First-principles data

Crystal; Space group; Method; Result
CsO2Cl; Cmcm, orthorhombic; r²SCAN+D4; unit-cell volume (Z = 4) 362.2 Å³
Sn2S3Se; Pmc21, orthorhombic; PBE+D3(BJ); "unit-cell volume 281.3 Å³; number of atoms in the cell 12"
Y5MgIn6; Immm, orthorhombic; DFT (r2SCAN); "unit-cell volume 619.0 Å³; number of atoms in the cell 24"
post-aragonite CaCO3; Pmmn; DFT (PBEsol); unit-cell volume (10 atoms) 104.1 Å³
YAlSe3; Ama2, orthorhombic; r²SCAN+rVV10; "unit-cell volume 576.8 Å³; number of formula units Z 4"
CsRbClI; R3m, rhombohedral; PET-OMAD-S (machine-learned potential); "unit-cell volume (hexagonal axes) 531.4 Å³; number of formula units Z 3"
rubidium cyanate; R3m, rhombohedral; DFT (r2SCAN); unit-cell volume (hexagonal axes, Z = 3) 276.0 Å³
Bi2Ge2PoTe4; R3m, rhombohedral; r²SCAN+D4; "unit-cell volume (hexagonal axes) 864.0 Å³; number of atoms in the cell 27; volume per atom 32.00 Å³"
SnSi3; P3m1, trigonal; MACE-MPA-0 (machine-learned potential); "unit-cell volume 95.82 Å³; number of formula units Z 1; volume per atom 23.96 Å³"
Cu16Hg8Si7PoTe32; P-42m; HSEsol; "unit-cell volume 1771 Å³; number of atoms in the cell 64"
Fe3(SO4)2(OH)5·2H2O; P1; r²SCAN+U+rVV10; "unit-cell volume 262.2 Å³; number of atoms in the cell 29; volume per atom 9.040 Å³"
ZrVCu2Sn4; P4mm, tetragonal; PET-OMat-S (machine-learned potential); unit-cell volume (8 atoms) 154.5 Å³
LaScAu2O6; P2/m; SevenNet-0 (machine-learned potential); "unit-cell volume 149.1 Å³; number of formula units Z 1"
SrIr2As2; I4/mmm; HISS; "unit-cell volume 197.8 Å³; number of atoms in the cell 10"
PtNi3; R-3m, rhombohedral; SevenNet-l3i5 (machine-learned potential); "unit-cell volume (hexagonal axes) 150.6 Å³; number of formula units Z 3"
Na2Sn2(SO4)3; I213; DFT (PBEsol); "unit-cell volume (Z = 4) 1081 Å³; volume per atom 14.22 Å³"
LiScMg2Cr4Si4; P4mm, tetragonal; DFT (r2SCAN); "unit-cell volume 199.3 Å³; number of atoms in the cell 12"
disodium sulfide; Pmm2, orthorhombic; DFT (r2SCAN); "unit-cell volume 416.5 Å³; number of atoms in the cell 18; volume per atom 23.14 Å³"
FeCo6Pt12; R-3; DFT (r2SCAN); unit-cell volume (hexagonal axes, Z = 3) 800.3 Å³
Cu3AuI4; P-43m, cubic; PET-OMAD-S+D3(BJ) (machine-learned potential); unit-cell volume (8 atoms) 214.3 Å³
Li2BaPb; Pmmn; DFT (r2SCAN); "unit-cell volume 233.8 Å³; number of atoms in the cell 8"
zincblende germanium carbide; -; GFN1-xTB (tight binding); "unit-cell volume 99.36 Å³; number of formula units Z 4; volume per atom 12.42 Å³"
Ga2Se3; Cmc21; MACE-MPA-0+D3(BJ) (machine-learned potential); "unit-cell volume (Z = 4) 464.9 Å³; volume per atom 23.24 Å³"
Rh3Si2Se2; R-3m, rhombohedral; DFT (r2SCAN); "unit-cell volume (hexagonal axes) 339.3 Å³; number of formula units Z 3; volume per atom 16.16 Å³"
LaInBi3; P21/m, monoclinic; r²SCAN+rVV10; "unit-cell volume 322.7 Å³; number of formula units Z 2"
Pd3In; Pmmn, orthorhombic; DFT (PBEsol); "unit-cell volume 125.2 Å³; number of formula units Z 2"
Rh2Cu3Ni3Pd4; I4/mmm; DFT (PBEsol); unit-cell volume (24 atoms) 303.8 Å³
WC-type molybdenum mononitride; P-6m2, hexagonal; DFT (PBE); "unit-cell volume 20.42 Å³; number of formula units Z 1"
Ca5Mg; P-62m, hexagonal; MACE-MPA-0 (machine-learned potential); "unit-cell volume 230.3 Å³; number of atoms in the cell 6"
Y5Si2Sb2; Cmce, orthorhombic; DFT (r2SCAN); unit-cell volume (36 atoms) 940.3 Å³
Mn2GeWO6; P1, triclinic; r²SCAN+U; "unit-cell volume (Z = 1) 111.7 Å³; volume per atom 11.17 Å³"
Fe2Ge; P-62m, hexagonal; PET-OMat-S (machine-learned potential); "unit-cell volume 113.6 Å³; number of formula units Z 3"